Pr3Ru3I [P-62m] was studied in DFT-r2SCAN, where its unit cell volume (Z = 2) equals 420.0 Å³ and its volume per atom equals 30.00 Å³. LuY7C3N [R3m] was studied in PET-OMat-S (machine-learned potential), where its unit cell volume (hexagonal axes) equals 795.8 Å³, its number of atoms in the cell equals 36 and its volume per atom equals 22.11 Å³. Within DFT-r2SCAN, CsAgCO3 [Ibca] is found to have a conventional cell volume (Z = 8) of 844.8 Å³ and a volume per atom of 17.60 Å³. TiAlGdO5 [Pbam] was studied in r2SCAN+U, where its unit cell volume (Z = 4) equals 357.8 Å³. AgSc5Se8 [F-43m] was studied in PET-OMat-S (machine-learned potential), where its volume of the conventional unit cell (Z = 4) equals 1441 Å³. In2Zn2SrBa [Cm] was studied in PET-OMAD-S (machine-learned potential), where its conventional cell volume equals 322.5 Å³ and its number of atoms in the cell equals 12. Within SevenNet-l3i5 (machine-learned potential), Cr5Mn [Cmmm] is found to have a cell volume V of 137.3 Å³, a number of atoms in the cell of 12 and a volume per atom of 11.44 Å³. Within DFT-HSE06, TaBiRa2O6 [R-3m] is found to have a conventional cell volume (hexagonal axes, 60 atoms) of 988.2 Å³ and a volume per atom of 16.47 Å³. Cs2SrMnI5Br [I4mm] was studied in r2SCAN+rVV10, where its unit cell volume (20 atoms) equals 855.5 Å³. Within HSE12+SOC, WInAlO6 [P312] is found to have a conventional cell volume (Z = 1) of 93.20 Å³. GaIn2Na3O6 [C2/m] was studied in SevenNet-l3i5 (machine-learned potential), where its unit-cell volume equals 300.4 Å³, its number of formula units Z equals 2 and its volume per atom equals 12.52 Å³. Within DFT-r2SCAN, AlBiF6 [R-3] is found to have a cell volume (hexagonal axes) of 328.0 Å³, a number of atoms in the cell of 24 and a volume per atom of 13.66 Å³. Within DFT-r2SCAN, In8Ge6BPO28 [Cm] is found to have a unit-cell volume (Z = 2) of 1095 Å³. Within r2SCAN+U, clinopyroxene NiCaGe2O6 is found to have a cell volume V (Z = 4) of 471.2 Å³ and a volume per atom of 11.78 Å³. Within DFT (LDA), silver zinc phosphate [I-4] is found to have a unit-cell volume (14 atoms) of 179.9 Å³. Within r2SCANh, Cd6Mg24AgTlO32 [Cm] is found to have a volume of the unit cell (128 atoms) of 1633 Å³. AlBa2LiO4 [Cmc21] was studied in DFT-r2SCAN, where its unit-cell volume (32 atoms) equals 480.3 Å³. Within DFT-r2SCAN, NbAu2 [P6/mmm] is found to have a unit cell volume of 51.63 Å³ and a number of formula units Z of 1. TaNa3Se4 [I-43m] was studied in DFT-r2SCAN, where its cell volume (16 atoms) equals 416.8 Å³ and its volume per atom equals 26.05 Å³. Within DFT-r2SCAN, Ti2PbO5 [Pmmn] is found to have a volume of the unit cell (Z = 2) of 220.0 Å³. Within DFT-r2SCAN, CuAu-ordered AlInAs2 [P-4m2] is found to have a volume of the conventional unit cell of 101.9 Å³, a number of formula units Z of 1 and a volume per atom of 25.48 Å³. Within DFT-PBE, ordered HfGa0.5Al0.5 [Cmmm] is found to have a unit cell volume of 149.9 Å³ and a number of atoms in the cell of 8. Within r2SCAN+rVV10, In2CdCl6 [P312] is found to have a cell volume V (9 atoms) of 261.6 Å³. Within DFT (LDA), RhTiSc [P-62m] is found to have a unit cell volume of 153.4 Å³ and a number of formula units Z of 3.